| crystal | space group | functional | remark | result |
|---|---|---|---|---|
| Bi₂TiO₅ | Cmc2₁, orthorhombic | DFT (r2SCAN) | - | volume of the unit cell (32 atoms) 496.6 Å³; volume per atom 15.52 Å³ |
| Pt₅Pd | P2/m, monoclinic | DFT (PBEsol) | - | volume of the unit cell (6 atoms) 89.57 Å³; volume per atom 14.93 Å³ |
| Tl₂NpO₄ | I4/mmm, tetragonal | DFT (r2SCAN) | - | volume of the unit cell (Z = 2) 260.7 Å³ |
| V₁₄PdIr | Pm-3m, cubic | DFT (PBEsol) | - | volume of the unit cell (Z = 1) 208.2 Å³ |
| W₄Mo₃ | Fmmm, orthorhombic | PET-OMat-S (machine-learned potential) | - | volume of the unit cell (28 atoms) 448.3 Å³ |
| Al₂Ge | P-4m2, tetragonal | DFT (r2SCAN) | - | volume of the unit cell 202.5 Å³; number of formula units Z 3; volume per atom 22.50 Å³ |
| GeSiO₄ | C2, monoclinic | SevenNet-0+D3(BJ) (machine-learned potential) | - | volume of the unit cell 364.7 Å³; number of formula units Z 4; volume per atom 15.20 Å³ |
| Cd₂SnPbP₃Sb | P1, triclinic | r2SCAN-L | - | volume of the unit cell 229.1 Å³; number of atoms in the cell 8; volume per atom 28.64 Å³ |
| Zn₂VO₄ | P4₁22, tetragonal | DFT (r2SCAN) | - | volume of the unit cell 295.4 Å³; number of atoms in the cell 28; volume per atom 10.55 Å³ |
| Mg₂CoAl | P6₃/mmc, hexagonal | AM05 | - | volume of the unit cell (8 atoms) 131.4 Å³; volume per atom 16.42 Å³ |
| HgSbSe₂ | R-3m, rhombohedral | WC | - | volume of the unit cell (hexagonal axes, Z = 3) 303.1 Å³; volume per atom 25.26 Å³ |
| Ge₃As₄ | P-43m, cubic | r2SCAN+rVV10 | - | volume of the unit cell (7 atoms) 161.2 Å³ |
| MgPtGe | Pnma, orthorhombic | DFT (r2SCAN) | - | volume of the unit cell 204.0 Å³; number of formula units Z 4; volume per atom 17.00 Å³ |
| Ge₅SSe₄ | C2/m, monoclinic | hybrid DFT (HSE06) | - | volume of the unit cell 434.3 Å³; number of formula units Z 2 |
| ramsdellite MnO2 | Pnma | r2SCAN+rVV10 | - | volume of the unit cell 116.8 Å³; number of atoms in the cell 12 |
| PbGaBO₄ | Pnma, orthorhombic | DFT (r2SCAN) | - | volume of the unit cell (28 atoms) 344.2 Å³; volume per atom 12.29 Å³ |
| Cu₅InTe | P4/mmm, tetragonal | hybrid DFT (HSE06) | - | volume of the unit cell (Z = 1) 114.1 Å³ |
| MoNbSeTe₃ | P3m1, trigonal | rev-vdW-DF2 | - | volume of the unit cell 149.0 Å³; number of formula units Z 1 |
| LiCaCd | Imma | DFT (r2SCAN) | - | volume of the unit cell 302.0 Å³; number of atoms in the cell 12; volume per atom 25.17 Å³ |
| Ba₃PbSn₄O₁₂ | Pmm2, orthorhombic | MACE-MPA-0 (machine-learned potential) | - | volume of the unit cell (20 atoms) 289.6 Å³ |
| Zn3MoO6 | R-3 | PET-OMat-S (machine-learned potential) | - | volume of the unit cell (hexagonal axes) 688.1 Å³; number of formula units Z 6 |
| Ba₂Sc₂P₂O | I4/mmm, tetragonal | r2SCAN+rVV10 | - | volume of the unit cell 374.2 Å³; number of atoms in the cell 14 |
| NbCu | P6₃/mmc, hexagonal | hybrid DFT (HSE06) | - | volume of the unit cell (4 atoms) 65.23 Å³ |
| CrAl₄ | Im-3m, cubic | DFT (LDA) | - | volume of the unit cell (Z = 2) 173.8 Å³ |
| CsRbSb2STe3 | P1 | AM05 | - | volume of the unit cell 349.1 Å³; number of formula units Z 1 |
| K₂SnSeTe | P2₁/m, monoclinic | DFT (PBEsol) | - | volume of the unit cell 380.2 Å³; number of atoms in the cell 10; volume per atom 38.02 Å³ |
| CaPd₂SiAs | I4mm, tetragonal | TM | - | volume of the unit cell (10 atoms) 175.9 Å³ |
| Lu2Sc2Cu4O4SeS3 | I4mm | DFT (PBEsol) | - | volume of the unit cell 448.8 Å³; number of atoms in the cell 32 |
| CrIrZn₄ | C2/m, monoclinic | DFT (r2SCAN) | not the ground state | volume of the unit cell 165.4 Å³; number of atoms in the cell 12 |
| SrFeTeO6 | C2 | DFT (r2SCAN) | - | volume of the unit cell (18 atoms) 246.1 Å³ |
| FeCo₅ | C2/m, monoclinic | DFT (r2SCAN) | - | volume of the unit cell 133.4 Å³; number of formula units Z 2 |
| TaVGe | P4/nmm, tetragonal | DFT (r2SCAN) | - | volume of the unit cell (6 atoms) 90.93 Å³ |